Calculated properties

Within r²SCAN+rVV10, Ba2Zr3S8 in C2/m, monoclinic is found to have a maximum phonon frequency of 374 1/cm, a highest Γ-point LO phonon wavenumber of 374 1/cm, an average phonon wavenumber of 189 1/cm, a Debye temperature from the mean lattice vibrational frequency of 363 K, a widest phononic band gap of 0 1/cm and an E_ZPE of 35.2 meV/atom. Within r²SCAN, V4ReRu in P4/mmm is found to have an unscreened Drude plasma energy of 5.39 eV, a smallest eigenvalue of the unscreened plasma frequency tensor of 4.81 eV, a lowest bulk plasmon energy of 12.11 eV, a solar absorptance of an opaque sample of 38 %, a visible light transmission (VLT) through a 10 nm film of 12 % and a width of the hyperbolic frequency range of 0.00 eV. NbSb in P213 was studied in r²SCAN, where its imaginary part of the interband dielectric function at 0.5 eV equals 83, its imaginary part of the interband dielectric function at 0.75 eV equals 40, its imaginary part of the interband dielectric function at 1 eV equals 22, its imaginary part of the interband dielectric function at 1.25 eV equals 14, its imaginary part of the interband dielectric function at 1.5 eV equals 16 and its imaginary part of the interband dielectric function at 2 eV equals 20. Na2TlInI6 in R3, rhombohedral was studied in r²SCAN+rVV10, where its I 5p orbital occupancy per atom equals 5.4 and its mean energy of the filled iodine 5p states measured from the valence band edge equals -1.40 eV. Ta8Ru3Cu5 in P4mm, tetragonal was studied in MACE-MPA-0 (machine-learned potential), where its elastic tensor component C44 equals 81.32 GPa, its Poisson's ratio (Hill) equals 0.360, its vL (polycrystal) equals 4.488 km s⁻¹, its transverse elastic wave velocity in the polycrystal equals 2.099 km s⁻¹ and its θD^el equals 282.8 K. Within r²SCAN, FeGa2S4 in I-4, tetragonal is found to have a hull distance of 9 meV/atom, a cohesive energy (E_coh) of 3.91 eV/atom and a D_calc of 3.62 g/cm³. Within PBEsol, LuLiSSe in C2/m, monoclinic is found to have a ΔHf of -1.73 eV/atom. SrYbH2Cl2 in P4mm, tetragonal was studied in r²SCAN shifted to the HSE06 gap, where its RI (long-wavelength limit) equals 1.91, its high-frequency dielectric constant equals 3.64, its index of refraction n for 589 nm light equals 1.98, its birefringence in the long-wavelength limit equals 0.017, its birefringence (λ = 589 nm) equals 0.025 and its photon energy at which the direct absorption coefficient reaches 1 μm⁻¹ equals 2.69 eV.